Ba2CePaP4 (P2/m) by r2SCAN+rVV10 => net moment 0.11 μB per atom
neodymium copper germanide Nd3Cu4Ge4 (Immm, No. 71) by DFT-r2SCAN (remark: 4f moments left out) => net moment 0.00 μB per atom
manganese palladium germanide MnPd2Ge (Cmcm, No. 63) by DFT-r2SCAN => net moment 1.09 μB per atom [measured: MnPd2Ge (Fm-3m): saturation moment per atom = 0.8 μB]
zirconium beryllium boride Zr6BeB11 (P-62m, No. 189) by DFT-r2SCAN => net moment 0.00 μB per atom
intermetallic FeOs (P4/nmm, No. 129) by DFT-r2SCAN => net moment 1.59 μB per atom
intermetallic Hf3Zr4Fe2 (P-1, No. 2) by DFT-r2SCAN => net moment 0.00 μB per atom
silver tin telluride Ag3SnTe3 (P21/c, No. 14) by r2SCAN+rVV10 => net moment 0.00 μB per atom
AgMoPO4F2 (C2, No. 5) by r2SCAN+U => net moment 0.00 μB per atom
C18H24CuN2O16S2 (P-1, No. 2) by r2SCAN+rVV10 => net moment 0.02 μB per atom
EuHf(SO4)3 (R3c, No. 161) by DFT-r2SCAN => net moment 0.41 μB per atom
calcium cadmium oxide CaCdO2 (R-3m, No. 166) by DFT-r2SCAN => net moment 0.00 μB per atom
magnesium niobium nitride Mg2NbN3 (Imm2, No. 44) by DFT-r2SCAN => net moment 0.00 μB per atom